Simulation summary

4H-carborundum, P substituting for C next to Cl substituting for C
functional: HSE06
transition level above valence band (0/-1): 3.10 eV
transition level below conduction band (0/-1): 0.04 eV

zinc blende gallium monoarsenide (F-43m), Ga vacancy next to Te substituting for As
functional: HSE06
transition level above valence band (0/-1): 0.24 eV
transition level below conduction band (0/-1): 1.11 eV
transition level above valence band (-1/-2): 0.46 eV
transition level below conduction band (-1/-2): 0.88 eV

Ca9CdO10 (C2/m), Co substituting for Cd
functional: HSE06
remark: further charges may be stable
transition level above valence band (+2/+1): 0.31 eV
transition level below conduction band (+2/+1): 4.78 eV
transition level above valence band (+1/0): 1.13 eV
transition level below conduction band (+1/0): 3.96 eV
transition level above valence band (0/-1): 4.01 eV
transition level below conduction band (0/-1): 1.08 eV

MgHgS2 (P3m1), Hg on the S site, Wyck. 1a, frac. coords. 0 0 0.63
functional: r2SCAN with HSE06 band edges
transition level above valence band (+2/0): 1.35 eV
transition level below conduction band (+2/0): 0.38 eV

a-Zr0.3333O0.6667, interstitial C, avg. over sites
functional: HSE06
remark: this method failed its lab check; a learned potential made the glass
transition level above valence band (-1/-2): 3.56 eV
transition level below conduction band (-1/-2): 1.65 eV
transition level above valence band (-2/-3): 4.78 eV
transition level below conduction band (-2/-3): 0.43 eV
transition level above valence band (-3/-4): 3.32 eV
transition level below conduction band (-3/-4): 1.89 eV

TaPtGa (F-43m), Sn on Ga's site
functional: HSE06
remark: further charges may be stable
transition level above valence band (+1/0): 1.63 eV
transition level below conduction band (+1/0): 0.00 eV

a-Al0.25Hf0.125O0.625, Ge substituting for Al, avg. over sites
functional: HSE06
remark: this method failed its lab check; a learned potential made the glass
transition level above valence band (+1/0): 4.17 eV
transition level below conduction band (+1/0): 1.56 eV
transition level above valence band (0/-1): 3.21 eV
transition level below conduction band (0/-1): 2.53 eV
transition level above valence band (+1/-1): 3.69 eV
transition level below conduction band (+1/-1): 2.04 eV

Mg3ZnSe4 (P-43m), Li substituting for Mg
functional: r2SCAN+rVV10 with HSE06 band edges
remark: further charges may be stable
transition level above valence band (0/-1): 0.89 eV
transition level below conduction band (0/-1): 2.36 eV

hexagonal boron nitride, Mg substituting for B next to C substituting for B
functional: PBE0
remark: C_B–Mg_B(-2) has rearranged away from the named sites
transition level above valence band (0/-2): 5.30 eV

beta-Ge3N4 (P63/m), O on N's site, site 2c at 1/3 2/3 0.25
functional: r2SCAN with HSE06 band edges
transition level above valence band (+1/-1): 2.94 eV
transition level below conduction band (+1/-1): 0.76 eV

AgBi3O2(PO4)2 (P1), C substituting for O, Wyck. 1a, frac. coords. 0.21 0.51 0.73
functional: r2SCAN with HSE06 band edges
remark: further charges may be stable
transition level above valence band (0/-1): 1.51 eV
transition level below conduction band (0/-1): 2.21 eV
transition level above valence band (-1/-2): 1.58 eV
transition level below conduction band (-1/-2): 2.15 eV

BaNbSbO6 (P-31c), Sb vacancy
functional: HSE06
transition level above valence band (-3/-5): 3.50 eV
transition level below conduction band (-3/-5): 0.71 eV

InAsS3 (Pnma), native As interstitial
functional: r2SCAN+rVV10 with HSE06 band edges
transition level above valence band (+3/+1): 1.44 eV
transition level below conduction band (+3/+1): 0.22 eV

Ge5Si11 (Cm), Ga on Ge's site, site 2a at 0.87 0 0.06
functional: r2SCAN with HSE06 band edges
transition level above valence band (0/-1): 0.02 eV
transition level below conduction band (0/-1): 1.03 eV

Cs3B6H12Se4Br (P63mc), interstitial H
functional: r2SCAN with HSE06 band edges
transition level above valence band (+1/-1): 2.40 eV
transition level below conduction band (+1/-1): 3.22 eV

Li2O2 (dilithium peroxide) (P-62m), Cl substituting for O, crystallographic site 2e, x/a = 0, y/b = 0, z/c = 0.31
functional: HSE06
transition level above valence band (+1/0): 1.27 eV
transition level below conduction band (+1/0): 2.96 eV
transition level above valence band (0/-1): 2.14 eV
transition level below conduction band (0/-1): 2.09 eV

Li3HoSb2 (P-3m1), Mg substituting for Li, Wyckoff position 2d (1/3, 2/3, 0.15)
functional: HSE06
remark: 4f levels left out
transition level above valence band (+1/0): 0.14 eV
transition level below conduction band (+1/0): 0.00 eV

Er2Ge2O7 (P41212), interstitial H
functional: r2SCAN with HSE06 band edges
remark: 4f levels left out
transition level above valence band (+1/-1): 4.25 eV
transition level below conduction band (+1/-1): 1.53 eV

Ca4TiN4 (P-1), N vacancy, Wyckoff 2i, at 0.03 0.29 0.89 in direct coordinates
functional: DD-RSH-CAM
remark: further charges may be stable
transition level above valence band (+3/+1): 1.10 eV
transition level below conduction band (+3/+1): 1.74 eV
transition level above valence band (+1/0): 2.67 eV

Li2PtH6 (lithium hexahydridoplatinate(IV)) (Fm-3m), Zn substituting for Li
functional: r2SCAN with HSE06 band edges
transition level above valence band (+1/0): 3.86 eV
transition level below conduction band (+1/0): 0.03 eV

Mg3CdTe4 (P-4m2), Te on the Cd site
functional: r2SCAN+rVV10 with HSE06 band edges
transition level above valence band (+2/+1): 0.35 eV
transition level below conduction band (+2/+1): 2.43 eV
transition level above valence band (+1/0): 0.79 eV
transition level below conduction band (+1/0): 1.98 eV
transition level above valence band (0/-1): 1.71 eV
transition level below conduction band (0/-1): 1.07 eV

InGaN2 (Pmc21), interstitial N
functional: HSE06
transition level above valence band (+2/+1): 0.57 eV
transition level below conduction band (+2/+1): 1.01 eV
transition level above valence band (+1/0): 1.44 eV
transition level below conduction band (+1/0): 0.15 eV

a-Hf0.1667Si0.1667O0.6667, interstitial H, avg. over sites
functional: HSE06
remark: this method failed its lab check; a learned potential made the glass
transition level above valence band (+1/-1): 4.02 eV
transition level below conduction band (+1/-1): 1.92 eV

HfZrO4 (Pc), Ti on Hf's site, an ordered alloy
functional: HSE06
transition level above valence band (+1/0): 0.53 eV
transition level below conduction band (+1/0): 5.05 eV
transition level above valence band (0/-1): 3.70 eV
transition level below conduction band (0/-1): 1.88 eV
transition level above valence band (-1/-2): 5.09 eV
transition level below conduction band (-1/-2): 0.50 eV